| Compound | Space group | Theory | Peak tunnelling current density under forward bias [log₁₀ of A/cm²] | Zero-bias tunneling resistance [log₁₀ of Ω cm²] | J_tunnel at 0.3 V reverse bias [log₁₀ of A/cm²] |
|---|---|---|---|---|---|
| SnInCuSe4 | I-4 | Kwant, on bands from HSE06 with spin-orbit coupling | 3.98 | -5.4 | 5.5 |